DFT results

Sr2Mg2SiGe (P4mm, no. 99) by WC → cell volume 152.9 Å³, number of atoms in the cell 6
CdZnO2 (P3m1, no. 156) by rSCAN → cell volume 56.02 Å³, number of formula units Z 1